AgVO3·H2O (Pnma) | r2SCAN+rVV10 | hydrogen 1s occupation number per atom: 0.3 | band center ε_1s − E_VBM of occupied H states: -7.23 eV
calcium tantalum nitride (Ca2TaN3) (C2/c) | HSEsol | minimum optical phonon frequency ω_min at the Γ point (imaginary modes negative): 108.3 cm^-1
amorphous Zn-Mg-Hf-In-O (cation ratio Zn:Mg:Hf:In = 46:28:21:5) | r2SCAN+rVV10 (remark: a learned potential made the glass; this method failed its lab check; its conductivities tend to be low) | Allen–Feldman thermal conductivity κAF at T = 100 K: 0.413 W/m-K | Allen–Feldman thermal conductivity κAF at T = 150 K: 0.560 W/m-K | Allen–Feldman thermal conductivity κAF at T = 200 K: 0.665 W/m-K | Allen–Feldman thermal conductivity κAF at T = 250 K: 0.738 W/m-K | Allen–Feldman thermal conductivity κAF at T = 400 K: 0.850 W/m-K | Allen–Feldman thermal conductivity κAF at T = 500 K: 0.883 W/m-K
intermetallic FePd6Zn5 (100) surface (C2/m), 19.6 Å thick film | BEEF-vdW (remark: doubtful: it includes the strain energy of another functional's geometry) | surface energy per unit area: 1.11 J/m^2
sodium mercury tin chloride (Na2HgSnCl6) (R3) | r2SCAN + spin-orbit coupling | energy separation of the spin-split valence bands: 3 meV | valence-band spin-splitting coefficient α: 0.05 eV Å | spin splitting of the conduction band: 0.00 meV | k-linear conduction-band spin-splitting coefficient: 0.05 eV Å
lithium aluminum arsenide (Li3AlAs2) (I-42d) | r²SCAN | formation enthalpy: -0.82 eV/atom
ordered Sb2Se2.25S0.75 (P-1) | r2SCAN+rVV10 | vibrational Helmholtz free energy at 50 K: 23 meV atom⁻¹ | vibrational Helmholtz free energy at 100 K: 16 meV atom⁻¹ | vibrational Helmholtz free energy at 200 K: -10 meV atom⁻¹ | vibrational Helmholtz free energy at 298 K: -48 meV atom⁻¹ | vibrational Helmholtz free energy at 600 K: -207 meV atom⁻¹ | vibrational Helmholtz free energy at 1000 K: -478 meV atom⁻¹
zirconium palladium silicide (ZrPd2Si2) (I4/mmm) | r²SCAN | rigidity modulus: 62.7 GPa | modulus of elasticity: 168 GPa | Poisson ratio: 0.34 | theoretical density: 7.57 g/cm³ | bulk modulus: 171 GPa | universal anisotropy factor AU: 0.25
Mn3(AsO4)2 (P21/c) | r2SCAN+U | electron effective mass along the b axis: 0.39 m_e | electron mass 9° off the [10−1] direction: 0.41 m_e | electron effective mass along a direction 24° from the reciprocal axis c*: 0.44 m_e
CsK2Na3Mo6O12 (P-3m1) | r2SCAN+U | calculated lowest direct bandgap: 2.07 eV
intermetallic V4PtGa (Cmc2_1) | r²SCAN | minimum V–V interatomic distance: 2.51 Å | NN V–Pt separation: 2.61 Å | NN V–Ga separation: 2.63 Å
copper manganese chloride (CuMn3Cl8) (C2/m) | HSE06 | calculated bandgap energy: 1.33 eV
Sn2Te5 (C2/m), electrons | r2SCAN + spin-orbit coupling (remark: The undoped crystal's own electrons and holes change the coefficient by 10 μV/K or more up to 10¹⁸ per cm³ at 300 K, up to 10¹⁹ at 600 K and up to 10²⁰ at 900 K, and the second set's often at heavier doping and lower temperature too. Those values, of which some even have their sign reversed, hang on the gap, and on giving electrons and holes the same relaxation time. r2SCAN usually makes a gap too narrow. HSE06 gives these bands a gap of 0.32 eV) | 900 K Seebeck coefficient when doped to 1e+18 carriers per cubic centimeter: 44 μV K⁻¹ | 900 K Seebeck coefficient when doped to 1e+19 carriers per cubic centimeter: -57 μV K⁻¹ | 900 K Seebeck coefficient when doped to 1e+20 carriers per cubic centimeter: -215 μV K⁻¹ | 900 K Seebeck coefficient when doped to 1e+21 carriers per cubic centimeter: -112 μV K⁻¹
rock salt BaSe | r2SCAN+rVV10 | m*_DOS (electrons): 1.0 m_e | CB effective density of states at 300 K: 2.6e+19 cm⁻³ | energy offset of the second conduction band from the first: 3.38 eV | valence-band hole effective mass: 0.78 m_e | hole density-of-states effective mass: 2.3 m_e | NV (300 K): 8.5e+19 cm⁻³
intermetallic WCr4Ir (F-43m) | r²SCAN | DOS(EF) (with SOC): 0.98 per eV per atom | cohesive energy with SOC: 4.50 eV/atom
AgFe2SbTe4 (Aem2), +2.4% biaxial strain in the (001) plane, other dimensions held | PBEsol | calculated bandgap energy: 0.00 eV
Cu3Au-type TaIr3, pressure: 2 GPa | TM | DOS within ~0.2 eV of EF: 0.330 states/eV per atom | Fermi velocity averaged over the Fermi surface: 6.366 10⁵ m/s
InSiS3 (C2/m), 600 K | r2SCAN+rVV10 | frequency ω at which the normalized cumulative κL reaches 50%: 70 cm^-1 | frequency ω at which the normalized cumulative κL reaches 90%: 400 cm^-1
intermetallic PrCdTl (P6_3/mmc) | r²SCAN | rigidity modulus: 34.6 GPa | modulus of elasticity: 86.5 GPa | Poisson ratio: 0.25 | theoretical density: 9.27 g/cm³ | bulk modulus: 55.2 GPa | universal anisotropy factor AU: 0.59
titanium molybdenum silicide (Ti2MoSi2) (P4/mbm) | r²SCAN | ε2^inter(3 eV): 18 | ε2^inter(5 eV): 10
Al2CO (R-3m) | r²SCAN | one-dimensional rms displacement of Al atoms at 298 K: 0.060 Å | one-dimensional rms displacement of C atoms at 298 K: 0.060 Å | one-dimensional rms displacement of O atoms at 298 K: 0.066 Å
intermetallic Y4AgZn3 (R-3m) | r2SCAN+rVV10 | cell volume per atom: 22.6 Å^3/atom
brannerite-type MgV2O6 (C2/m) | r2SCAN+rVV10 | mass-specific isochoric heat capacity at 298 K: 0.715 J/(g K)
Rb2(OH)Br (P2_1/m) | r2SCAN+rVV10 | avg. Bader charge (Rb): 0.84 e | avg. Bader charge (O): -1.34 e | avg. Bader charge (H): 0.49 e | avg. Bader charge (Br): -0.83 e